Computed values

r²SCAN gives NbGe2 (Fddd) an elastic constant C$_{11}$ of 301 GPa, an elastic constant C$_{12}$ of 70.9 GPa, an elastic constant C$_{13}$ of 99.5 GPa, an elastic constant C$_{22}$ of 190 GPa, an elastic constant C$_{23}$ of 93.1 GPa and an elastic constant C$_{33}$ of 370 GPa.
r²SCAN predicts that AgErBaS$_3$ (C2/m) has an elastic constant C$_{44}$ of 38.1 GPa, an elastic constant C$_{55}$ of 23.9 GPa, an elastic constant C$_{66}$ of 28.5 GPa, an elastic constant C$_{15}$ of 2.0 GPa, an elastic constant C$_{25}$ of -1.5 GPa and an elastic constant C$_{35}$ of -2.3 GPa.